Calculated properties

Ca2CrO3(PO4) in No. 8 was studied in r2SCAN+U, where its mean spins with what they induce (Cr) equals 1 μB.
Sb substituting for Si (next to 1 Mo, 5 Si and 4 W) in TaW2Mo2Si10 in I4/mmm (10% Sb) was studied in PBEsol, where its density of states within about 0.4 eV of the Fermi level equals 0.260 states/eV per atom.
Within r²SCAN, Y2Fe3Al in No. 194 is found to have a nearest neighbours (Fe–Fe) of 2.61 Å, a nearest neighbours (Fe–Al) of 2.67 Å and a nearest neighbours (Y–Fe) of 3.10 Å.
AmSb3O9 in No. 63 was studied in r²SCAN, where its mean electron effective mass equals 4.20 electron masses.
LaRhAl2 in Cmcm was studied in PBEsol, where its volume equals 20 Å³ per atom.
Within r²SCAN, MgTa4Ru5 in No. 123 is found to have a formation energy of -0.4 eV per atom.
Ba2YNbO6 in No. 225 (under uniaxial strain of +0.5% in the [111] direction) was studied in PBEsol, where its energy relative to the unstrained cell equals 0.184 meV/atom and its uniaxial stress, positive in tension equals 0.852 GPa.
CsAu3S2 in No. 164 (for T = 300 K) was studied in r2SCAN+rVV10, where its frequency below which heat is carried (50%) equals 23 cm-1 and its frequency below which heat is carried (90%) equals 70 cm-1.
Within r2SCAN shifted to the HSE06 gap, Cs2TlTaO4 in No. 44 is found to have a refractive index at 589 nm (along a) of 1.88, a refractive index at 589 nm (along b) of 1.87 and a refractive index at 589 nm (along c) of 1.87.
Within LDA, Al2Ga3N3As2 in No. 5 is found to have a hole mass (harmonic mean over directions) of 1.318 m_e.
Within mTASK, CsAgF2 in R-3m (remark: doubtful) is found to have a hole mass (harmonic mean over directions) of 6.073 m_e.
Within r2SCAN with HSE06 band edges, a S(O) center in Nd2Ti2O5S2 in No. 139 (2a (0, 0, 0)) (remark: further charges may be stable; 4f levels left out) is found to have a transition level below conduction band (+2/0) of 1.91 eV.
Within r2SCAN+rVV10, LiBaScCl6 in No. 163 is found to have a field gradient Vzz (Li) of -0.007 ×10²¹ V/m², a field gradient's asymmetry (Li) of 0.00, a quadrupole coupling size (Li) of 0.0067 MHz, a highest NQR line (Li) of 0.0033 MHz, a field gradient Vzz (Ba) of -2.73 ×10²¹ V/m² and a field gradient's asymmetry (Ba) of 0.00.
C(O)–F(O) in monoclinic ZrO2 in No. 14 was studied in HSE06 (remark: C_O–F_O(+7) may not be converged; shallow levels aren't counted), where its highest stable charge equals 7 e.
Within r²SCAN, ScMo5 in No. 65 is found to have a bulk modulus of 212 GPa.
A sheet of BiIn2Sb3Te9 in Cm (1 layer) was studied in rVV10, where its cleavage energy equals 0.4 J/m².
Within r²SCAN, Nb3Ru4Zn in No. 139 is found to have a resistivity times mean free path along worst axis of 49.3 ×10⁻¹⁶ Ω m².
Na2C2O4 in P21/c was studied in r²SCAN, where its static dielectric constant equals 5.
anhydrite (CaSO4) was studied in mTASK, where its calculated smallest direct gap equals 9.502 eV.
A F(Se) center in ordered CdTe0.75Se0.25 in No. 215 was studied in HSE06, where its transition level above valence band (+1/0) equals 1.43 eV and its transition level below conduction band (+1/0) equals 0.01 eV.
Within HSE06 + spin-orbit coupling, holes in K3Nb(O2)4 in I-42m (remark: The holes are so heavy that they may hop rather than move in bands, which the calculation assumes) is found to have a Seebeck coefficient at 900 K (doping 1e+18 per cm³) of 828 μV/K, a Seebeck coefficient at 900 K (doping 1e+19 per cm³) of 629 μV/K, a Seebeck coefficient at 900 K (doping 1e+20 per cm³) of 431 μV/K and a Seebeck coefficient at 900 K (doping 1e+21 per cm³) of 232 μV/K.
C30H22N2S6 in No. 2 was studied in r2SCAN+rVV10, where its mean electron effective mass equals 1.60 electron masses.
RhZn3Ga in No. 198 was studied in r²SCAN, where its states at the Fermi level per eV per atom of its element (Rh 4d) equals 0.28, its states at the Fermi level per eV per atom of its element (Zn 3d) equals 0.006, its states at the Fermi level per eV per atom of its element (Ga 4s) equals 0.059 and its states at the Fermi level per eV per atom of its element (Ga 4p) equals 0.19.
Within r2SCAN+U+rVV10, RbHg2MnCl8 in No. 2 is found to have a distance to the next valence band of its spin of 0.14 eV.